Calculated properties

scheelite-type thorium germanate | r²SCAN shifted to the HSE06 gap | direct optical absorption onset E_onset at 1 μm⁻¹: 6.14 eV | computed absorption edge offset above Eg: 0.06 eV | direct optical absorption onset E_onset at 10 μm⁻¹: 6.62 eV | α at 589 nm (direct transitions only): 0.00 per μm | limiting efficiency of a 0.5-micrometre-thick solar cell based on the direct absorption spectrum: 0.0 %
amorphous Ta70Al30 oxide | r²SCAN+rVV10 (remark: a learned potential made the glass) | density: 6.549 g cm⁻³ | modulus of elasticity: 96.622 GPa | mean cationic coordination number ⟨CN⟩: 5.188 | average bond distance: 1.911 Å | energy of formation ΔEf: -3.065 eV per atom
CaMg2SbN [P4/mmm] | r²SCAN shifted to the HSE06 gap | computed absorption edge offset above Eg: 0.02 eV | direct optical absorption onset E_onset at 10 μm⁻¹: 1.53 eV | α at 589 nm (direct transitions only): 14 per μm | limiting efficiency of a 0.5-micrometre-thick solar cell based on the direct absorption spectrum: 22.1 %
Co21Sn2B6 [Fm-3m], at T = 600 K | DFT-r2SCAN (remark: metallic, and in good metals electrons carry most of the heat; the lattice part leaves out scattering by electrons, so may be too high) | lattice component of thermal conductivity (κl): 2.8 W/(m·K) | lattice thermal conductivity κl in the absence of isotopic disorder: 2.8 W/(m·K) | κ_lat (grain size 100 nm): 2.3 W/(m·K) | lattice heat diffusivity: 0.69 mm²/s | volumetric heat capacity at constant volume: 3.96 MJ/(m³ K) | specific-heat-weighted anharmonic phonon linewidth in percent of frequency: 2.8
VNiZn2 [P4mm] | DFT-r2SCAN | NN Ni–Zn separation: 2.50 Å | NN V–Ni separation: 2.54 Å | closest Zn–Zn contact distance: 2.64 Å
Rb4LiPa3S8 [R-3m] | r²SCAN+rVV10 | spontaneous magnetization: 0.11 T | electron spin polarisation at εF: 100 %
RhPdZnGa (1 1 0) [P4mm], 10.7 Å thick | SevenNet-l3i5 (machine-learned potential) | specific surface energy: 1.1 J/m²
Zr3Mn2In3 [P-62m] | DFT-r2SCAN | stiffness matrix element C11: 159 GPa | stiffness matrix element C12: 51.6 GPa | stiffness matrix element C13: 70.6 GPa | stiffness matrix element C33: 125 GPa | stiffness matrix element C44: 67.8 GPa
K3B5O8(OH)2 [Fdd2] | r²SCANh | optical permittivity ε_opt: 2.21 | lowest zone-center optical phonon frequency: 41 cm⁻¹ | highest Γ-point phonon frequency including LO–TO splitting: 2210 cm⁻¹
Cu2AlGeTe4 [I-42m] | r²SCAN+rVV10 | ε″ (interband, 0.5 eV): 0.37 | ε″ (interband, 0.75 eV): 2.0 | ε″ (interband, 1 eV): 3.3 | ε″ (interband, 1.25 eV): 6.2 | ε″ (interband, 1.5 eV): 4.8 | ε″ (interband, 2 eV): 5.1
FrKGaAgCl6 [F-43m] | RS-DDH | onset energy of strong light absorption (abs. coeff. 10/μm): 4.999 eV | spectral reflectance at 589 nm: 8.345 % | refractive index at 589 nm: 1.812 | imaginary part of the refractive index at 589 nm: 0.000 | refractive index at 193 nm: 1.826 | imaginary part of the refractive index at 193 nm: 0.206
CsNa2TiCl6 [P1] | r²SCAN+U+rVV10 | electron DOS mass mde: 6.4 m0 | NC (300 K): 4.1e+20 per cm³ | CB1–CB2 separation within the CBM spin channel: 0.05 eV | separation between the spin-up and spin-down conduction band minima: 0.67 eV | mh: 13 m0 | hole DOS mass mdh: 8.2 m0